DFT results

At the r2SCAN+rVV10 level, CsCeCl5 (C2/c) shows an E above hull of 57 meV per atom, a cohesive energy (E_coh) of 4.00 eV/atom and a calculated density of 3.36 g/cm^3. At the SevenNet-l3i5+D3(BJ) (machine-learned potential) level, VNbCu₂O₆ (R3, no. 146) (ε_[0001] = -1.5%, uniaxial) shows an atomic volume of 10.6 Å³ per atom. According to DFT (PBEsol), ZrPbSe₃ (Pnma, no. 62) has an atomic volume of 26.3 Å³ per atom. At the WC level, FeOsIn6 (Pmn21) (remark: doubtful: it includes the strain energy of another functional's geometry) shows a formation energy referenced to the P42/mnm phases of OsIn₃ and FeIn₃ of 2.460 meV per atom. At the DFT (r2SCAN) level, AuHf₂ (I4/mmm, no. 139) shows a plasma frequency of 3.80 eV, a square root of the mean-square Fermi velocity of 6.37 ×10⁵ m/s, a figure of merit ρ0λ of 22.2 ×10⁻¹⁶ Ω m², a minimum unscreened plasma frequency of 3.21 eV, an ωp,max of 4.06 eV and a ρ0λ along the best axis of 19.3 ×10⁻¹⁶ Ω m². At the hybrid DFT (HSE06) level, a Lu–vacancy defect pair (Lu_Hf–V_O) in monoclinic HfO₂ (P2₁/c, no. 14) shows a pair binding energy for Lu_Hf[-] + V_O[2+] → (Lu_Hf–V_O)[+] (energy released on pairing) of 0.77 eV, a pair binding energy for Lu_Hf[-] + V_O[+] → (Lu_Hf–V_O)[0] (energy released on pairing) of 0.50 eV, a pair binding energy for Lu_Hf[-] + V_O[0] → (Lu_Hf–V_O)[-] (energy released on pairing) of 0.00 eV and a pair binding energy for Lu_Hf[-] + V_O[-] → (Lu_Hf–V_O)[2-] (energy released on pairing) of -0.27 eV. At the DFT (r2SCAN) level, Au₇Ag (Fm3̄m, no. 225) shows an optical absorption per unit volume of a small spherical particle in water between 400 and 700 nm of 34 μm²/μm³ and an optical absorption per unit volume of a small spherical particle in water between 700 and 1350 nm of 0.62 μm²/μm³. At the r2SCAN+rVV10 level, InSnSe (P-3m1) shows an In-5s N(EF) per eV per In atom of 0.022, an In-5p N(EF) per eV per In atom of 0.009, a Sn-5s N(EF) per eV per Sn atom of 0.001, a Sn-5p N(EF) per eV per Sn atom of 0.14 and a Se-4p N(EF) per eV per Se atom of 0.022. At the HISS level, a substitutional Pd impurity at the Al site (Pd_Al) in AlMn (Pm3̄m, no. 221) (site fraction 1/16) shows an electronic density of states near the Fermi level (within about 0.4 eV) of 0.274 states/eV per atom, an electron spin polarization in an energy window around EF of -43.90 %, a total spin moment ms of the cell of 60.63 μB and a maximum spin magnetic moment on a single atom of 4.022 μB. According to DFT (r2SCAN), Cu₃Mg₂Y₂ (C2/m, no. 12) has a N(EF) of 0.50 per eV per atom. At the rVV10 level, Ca2MnI6 (R-3) shows a lowest zone-center optical phonon frequency (negative if imaginary) of 39.48 1/cm. According to CHGNet 0.3.0 (machine-learned potential), the (101̄1) surface plane of VScO₃ (R3̄, no. 148) (8.5 Å thin film) has a γ_surf of 1.12 J/m^2. According to r2SCAN with spin–orbit coupling, Rb₃CrO₈ (I4̄2m, no. 121) has a spin magnetisation of 0.06 T. According to DFT (r2SCAN), Rb5EuMo4O16 (P2/m) has an average atomic basin volume of rubidium from Bader analysis of 25.0 Å3, an average atomic basin volume of europium from Bader analysis of 16.1 Å3, an average atomic basin volume of molybdenum from Bader analysis of 11.0 Å3 and an average atomic basin volume of oxygen from Bader analysis of 17.6 Å3. At the DFT (r2SCAN) level, RuMn₅V₄ (P4/mmm, no. 123) shows an electric field gradient (EFG) Vzz at ruthenium nuclei of -6.45 ×10²¹ V/m², a Ru-site field-gradient asymmetry parameter of 0.00, a Ru quadrupolar coupling constant CQ (absolute value) of 71.8 MHz and a position of the highest-frequency peak in the ruthenium NQR spectrum of 21.5 MHz. According to DFT (r2SCAN), TlCuAsO4 (C2/c) has a slope of Eg versus pressure of -10.3 meV/GPa, a theoretical slope of Eg versus the natural logarithm of volume of 0.20 eV, a theoretical direct band gap deformation potential ∂Eg,dir/∂ln V of -0.29 eV, a volume dependence of the magnetic moment, ∂ln m/∂ln V of 0.11 and a bulk modulus −V(∂P/∂V) of 19.1 GPa.